First-principles data

According to DFT-r2SCAN, intermetallic BaMgIr [P4/nmm] has an energy above hull of 61 meV/atom, a cohesive energy of 3.88 eV/atom, a states at Fermi level of 0.53 per eV per atom, an unenhanced Sommerfeld coefficient of 3.75 mJ/(mol K²), a density of 7.73 g/cm³ and a formation energy with spin-orbit coupling of -0.220 eV/atom. According to DFT-r2SCAN, intermetallic Ti8CoPd3 [P4/mmm] has an energy above hull of 7 meV/atom, a cohesive energy of 4.94 eV/atom, a states at Fermi level of 0.61 per eV per atom, an unenhanced Sommerfeld coefficient of 17.2 mJ/(mol K²) and a density of 6.77 g/cm³. At the DFT-r2SCAN level, intermetallic V6ZnAl [Amm2] shows an energy above hull of 28 meV/atom, a cohesive energy of 4.27 eV/atom, a states at Fermi level of 0.74 per eV per atom, an unenhanced Sommerfeld coefficient of 13.92 mJ/(mol K²) and a density of 5.91 g/cm³. According to DFT-r2SCAN, ScPd14Te (scandium palladium telluride) [P4/mmm] has an energy above hull of 34 meV/atom, a cohesive energy of 4.26 eV/atom, a states at Fermi level of 0.89 per eV per atom, an unenhanced Sommerfeld coefficient of 33.8 mJ/(mol K²), a density of 11.14 g/cm³ and a formation energy with spin-orbit coupling of -0.275 eV/atom.